First-principles data

Y4O3 in R-3m (P = 4 GPa) was studied in r2SCAN, where its density of states within about 0.2 eV of the Fermi level equals 0.415 states/eV per atom. Within r²SCAN+rVV10, cubic trisodium bismuthide is found to have a vibrational free energy (50 K) of 19 meV/atom, a vibrational free energy (100 K) of 12 meV/atom, a vibrational free energy (200 K) of -18 meV/atom, a vibrational free energy (298 K) of -58 meV/atom, a vibrational free energy (600 K) of -228 meV/atom and a vibrational free energy (1000 K) of -512 meV/atom. Ta5Mn in P4/mmm was studied in r2SCAN, where its shear modulus equals 79.4 GPa, its Young's modulus equals 212 GPa, its Poisson ratio equals 0.34, its density equals 15.8 g/cm³, its hydrostatic bulk modulus equals 214 GPa and its universal anisotropy index equals 0.04. Within r2SCAN, Ca2TaIr3 in P6_3/mmc is found to have an energy of formation of -0.6 eV per atom. Within r2SCAN, Tl4SiS4 in Cc is found to have a powder d of 11.5 pm/V, a largest d with pump and harmonic polarised alike of 19.8 pm/V and a Miller ratio of 0.048 pm/V. Within r2SCAN, Tb2Ni2In in Cmmm is found to have a mean Bader basin volume (Tb) of 17.8 Å³, a mean Bader basin volume (Ni) of 18.0 Å³ and a mean Bader basin volume (In) of 30.0 Å³. Within HSE06, Pb2AlNbO6 in Fm-3m (shear strain of +3.6% between the [001] and [110] directions) is found to have a calculated smallest direct gap of 3.581 eV. CaInO2I in C2/m was studied in LDA (remark: without LO-TO splitting), where its top optical phonon equals 560 cm⁻¹.